TaNbIr₆ in #187, 1/1 SL by HSE → density of states within about 0.4 eV of the Fermi level 0.267 states/eV per atom
Hf₂Ge in #140, Cu on the Ge site, 1 out of 8 by HSE → density of states within about 0.4 eV of the Fermi level 0.454 states/eV per atom
Fe₈Pt₆CoPd in #2, at a pressure of 20 GPa by HSE → density of states within about 0.4 eV of the Fermi level 0.217 states/eV per atom, spin polarisation near the Fermi level -26.17 %, largest spin moment on one atom 3.509 μB
Sn₂GeSi₉ in #156, -1.2% axial strain in the [0001] direction by GGA-PBEsol → density of states within about 0.4 eV of the Fermi level 0.126 states/eV per atom, energy relative to the unstrained cell 1.543 meV/atom, uniaxial stress, positive in tension -1.935 GPa
Y₂PdCuAl₄ in #38, Ga on the Al site (12-fold site), 1 out of 16 by optPBE-vdW → density of states within about 0.4 eV of the Fermi level 0.362 states/eV per atom
Sc₂NiPd in #123, 2/2 SL by OFR2 → density of states within about 0.4 eV of the Fermi level 0.656 states/eV per atom
BaTeSe₂ in #99 by TPSS → density of states within about 0.4 eV of the Fermi level 0.203 states/eV per atom
TaNb₅In₂ in #139 by HSE → density of states within about 0.4 eV of the Fermi level 0.450 states/eV per atom, energy of mixing from Ta3In and Nb3In in the P4/mmm structure -3.556 meV/atom
AgAuIn2 in Pmc21, 1 + 1 superlattice by HSE12s+SOC → density of states within about 0.4 eV of the Fermi level 0.287 states/eV per atom
Zr4CoRh in P4/mmm, 1 + 1 superlattice by r²SCAN → density of states within about 0.4 eV of the Fermi level 0.834 states/eV per atom, spin polarisation near the Fermi level -0.82 %, largest spin moment on one atom 1.528 μB
Y₂GaSi₂ in #127 by DFT-LDA → density of states within about 0.4 eV of the Fermi level 0.370 states/eV per atom
Zr₂CrIr₂CuAl₂ in #115, Pt on the Ir site (site 2 of 2), 1 out of 8 by r²SCAN → density of states within about 0.4 eV of the Fermi level 0.351 states/eV per atom, spin polarisation near the Fermi level 51.68 %, net spin moment of the cell 13 μB, largest spin moment on one atom 3.409 μB
CaNiGa4 in Pmma by SOGGA → density of states within about 0.4 eV of the Fermi level 0.319 states/eV per atom
Pt3Cu2 in P-3m1, Li substituting for Cu, 1 in 14 by HSE → density of states within about 0.4 eV of the Fermi level 0.470 states/eV per atom
MnRhCoAl in #111 by HSE → density of states within about 0.4 eV of the Fermi level 0.371 states/eV per atom, spin polarisation near the Fermi level -32.99 %, largest spin moment on one atom 3.953 μB
TaMo₃Se₇Te in #156 by LAK → density of states within about 0.4 eV of the Fermi level 0.225 states/eV per atom